Simulation summary

At the r²SCAN level, tetragonal Y$_{2}$Ni$_{4}$GeSi$_{3}$ (space group #115) shows an Y-4d N(E$_{F}$) per eV per Y atom of 0.60, a Ni-3d N(E$_{F}$) per eV per Ni atom of 0.50, a Ge-4s N(E$_{F}$) per eV per Ge atom of 0.019, a Ge-4p N(E$_{F}$) per eV per Ge atom of 0.20 and a Si-3p N(E$_{F}$) per eV per Si atom of 0.34.

According to r²SCAN, Sr2Pd3PtAs4 (space group P-4m2) has a Re(ε) at 633 nm of -6.1 and an absorptive part ε$_{2}$ of the complex permittivity for 633 nm light of 8.8.